| formula | space group | system | functional | remark | result | lab value |
|---|---|---|---|---|---|---|
| ScIn2 | I41/amd | - | r2SCAN | - | optical absorption per unit volume of a small spherical particle in water between 400 and 700 nm 15 μm²/μm³; optical absorption per unit volume of a small spherical particle in water between 700 and 1350 nm 4.4 μm²/μm³ | - |
| MgTi3Ru4 | R-3m, rhombohedral | - | PBEsol | - | near-Fermi-level density of states (DOS, window half-width ≈ 0.2 eV) 0.664 states/eV per atom | - |
| Sr2SnS4 | Ama2 | - | HSE06 | - | theoretical energy band gap 3.65 eV | - |
| Ag2Zn6Ga3 | P-1, triclinic | - | r2SCAN | - | electron occupation of the 4d subshell per silver atom 9.8; mean energy of the filled silver 4d states measured from the Fermi level -5.66 eV; electron occupation of the 3d subshell per zinc atom 10; mean energy of the filled zinc 3d states measured from the Fermi level -7.89 eV; electron occupation of the 4s subshell per gallium atom 1.5; mean energy of the filled gallium 4s states measured from the Fermi level -6.45 eV | - |
| K4CoMo4O15 | P-1, triclinic | - | r2SCAN+U | - | shear modulus μ 20.1 GPa; Young's modulus of elasticity 52.2 GPa; Poisson's ratio 0.30; ρ_calc 3.72 g cm⁻³; bulk modulus (K) 40.7 GPa; universal anisotropy index A^U 0.35 | - |
| Sb2O2Se | I4/mmm, tetragonal | - | r2SCAN | - | E_hull 160 meV atom⁻¹; cohesive energy of the solid 3.53 eV per atom; ρ_calc 6.94 g cm⁻³; formation enthalpy with spin-orbit coupling -0.855 eV per atom | - |
| CuRhO2 | P6_3/mmc, hexagonal | - | r2SCAN | - | root-mean-square displacement of Cu along one axis at 0 K 0.049 Å; root-mean-square displacement of Rh along one axis at 0 K 0.029 Å; root-mean-square displacement of O along one axis at 0 K 0.049 Å | - |
| Ti5O9 | P-1, triclinic | - | r2SCAN | - | magnetic moment per atom 0.14 Bohr magnetons per atom | - |
| tetragonal ZrS(001) on an α-W(100) substrate | - | - | r2SCAN+rVV10 | - | work of separation per unit area 2.87 J/m^2; shortest interatomic distance across the interface 2.34 Å; interfacial contact potential -0.695 eV | - |
| BaSr2PbS4 | Imma, orthorhombic | - | r2SCAN+SOC | - | energy separation of the spin-split valence bands 0.00 meV; spin-splitting parameter α of the valence band 0.00 eV Å; CB spin splitting 0.00 meV; k-linear conduction-band spin-splitting coefficient 0.00 eV Å | - |
| U2SnN2 | I4/mmm, tetragonal | - | r2SCAN | - | magnetic moment per atom 0.60 Bohr magnetons per atom | - |
| Hf3PdCu2Al3 | P-62m, hexagonal | - | r2SCAN | - | compression modulus 147 GPa | - |
| hexagonal trilithium antimonide | P6_3/mmc, hexagonal | under biaxial strain of +3.6% in the (0001) plane, other dimensions fixed | rSCAN | - | energy difference ΔE with respect to the unstrained lattice 12.41 meV atom⁻¹; direction-averaged in-plane stress σ_ip (positive for tension) 2.686 GPa | - |
| KNa3Au2Sb2 | Pm, monoclinic | - | r2SCAN+rVV10 | - | E_hull 18 meV atom⁻¹; cohesive energy of the solid 2.70 eV per atom; ρ_calc 5.69 g cm⁻³; formation enthalpy with spin-orbit coupling -0.504 eV per atom | - |
| Sr3Al2O6 | I4/mmm | - | r2SCAN | - | formation energy -3.17 eV per atom | Sr3Al2O6 (Pa-3): formation enthalpy = -3544.7 kJ/mol (298 K) |
| NaAu3ZrTe4 | Imm2, orthorhombic | - | Hartree-Fock | doubtful: it includes the strain energy of another functional's geometry | ΔE vs. P-43m order 83.87 meV atom⁻¹ | - |
| CaMgAu5 | I-4m2 | - | r2SCAN | - | superconducting Tc (mu* = 0.10) 0.29 K; superconducting Tc (mu* = 0.16) 0.00 K | - |
| BaSrAuGe2Si | Fmmm, orthorhombic | (111) slab, terminated by AuGe over BaSr | r2SCAN | - | work function 3.04 eV | - |
| La3CmO4Cl4 | Pmm2, orthorhombic | - | r2SCAN | - | mean La Bader volume 18.9 Å^3; average QTAIM atomic volume of Cm 18.1 Å^3; mean O Bader volume 12.6 Å^3; mean Cl Bader volume 26.4 Å^3 | - |
| VNi12Ge3 | P4/mmm, tetragonal | - | r2SCAN | - | formation energy -0.24 eV per atom | - |
| ZrVO4 | C2/m, monoclinic | - | r2SCAN+U | - | root-mean-square displacement of Zr along one axis at 298 K 0.065 Å; root-mean-square displacement of V along one axis at 298 K 0.067 Å; root-mean-square displacement of O along one axis at 298 K 0.092 Å | - |
| zinc(II) sulfate | I-4, tetragonal | - | r2SCAN | - | mean Zn Bader volume 11.1 Å^3; mean S Bader volume 3.5 Å^3; mean O Bader volume 17.6 Å^3 | - |
| Cu2TeBr6 | R-3, rhombohedral | - | r2SCAN+rVV10 | - | energy separation ΔE to the next valence band 0.00 eV | - |
| R-3c GaF3(0001) on P-3m1 HfS2(0001) | - | - | r2SCAN+rVV10 | - | work of separation per unit area 0.09 J/m^2; shortest interatomic distance across the interface 2.94 Å; interfacial dipole 0.02 eV | - |